Calculated properties

| formula | space group | case | functional | result |
|---|---|---|---|---|
| orthorhombic ordered In0.75Al0.25As | #25 | - | r2SCANh | calculated VBM–CBM gap 1.10 eV |
| ReO3-type scandium fluoride | - | O atom occupying a F lattice site | r2SCAN with HSE06 band edges | (2+/1+) thermodynamic transition level below the conduction band edge 7.87 eV; (1+/0) thermodynamic transition level above the valence band edge 2.06 eV; (1+/0) thermodynamic transition level below the conduction band edge 6.74 eV; (0/1-) thermodynamic transition level above the valence band edge 4.15 eV; (0/1-) thermodynamic transition level below the conduction band edge 4.65 eV |